formula	space group	theory	result
TaTi3Si2Ge2	No. 6	SevenNet-0 (machine-learned potential)	volume of the unit cell 124.4 Å³; number of formula units Z 1
intermetallic AlGa	No. 166	GGA-PBEsol	cell volume (hexagonal axes) 100.6 Å³; number of formula units Z 3